With PBEsol, we obtain for ordered CdS0.2Te0.8 (space group I-4m2) a unit cell volume (20 atoms) of 641.3 Å³ and a volume per atom of 32.06 Å³. Calculations on MgHgB4C4 (space group P2/m) with PBE yield a unit-cell volume (10 atoms) of 125.7 Å³ and a volume per atom of 12.57 Å³. Calculations on RuPtZnAl (space group F-43m) with N12 yield a cell volume of 216.5 Å³ and a number of atoms in the cell of 16. With r2SCAN, we obtain for CoCu2Al4 (space group C2/m) a unit-cell volume (14 atoms) of 185.0 Å³.